Computed values

With PET-OMat-S (machine-learned potential), we obtain for Ni3O4 (Fd-3m, cubic) a cell volume (56 atoms) of 574.0 Å³.
Calculations on AlB5N5P (Cm) with r²SCAN+rVV10 yield a cell volume (24 atoms) of 287.1 Å³ and a volume per atom of 11.96 Å³.
With DFT-PBEsol, we obtain for titania-II (Pbcn, orthorhombic) a cell volume (12 atoms) of 121.7 Å³.
With DFT (r2SCAN), we obtain for Zn3Zr (Pm-3m, cubic) a cell volume of 65.79 Å³ and a number of atoms in the cell of 4.